Task: estimate the AMSET without the carriers' screening of phonons (r²SCAN's bands fitted to HSE06's, with spin-orbit coupling) result for ScCuBa2O4 (space group No. 123).
Answer: μp at 300 K from AMSET 6 cm² V⁻¹ s⁻¹, AMSET power factor S²σ at optimal hole doping at 300 K 3.6 μW/(cm K²), Seebeck coefficient calculated with AMSET at 300 K and a hole concentration of 10¹⁹ cm⁻³ 325 uV/K, figure of merit zT at 300 K and optimal hole doping, using an assumed value of κl 0.10, μh (AMSET, 300 K, second-best axis) 5 cm² V⁻¹ s⁻¹ and hole POP scattering rate at 300 K (undoped crystal) 167.1 per ps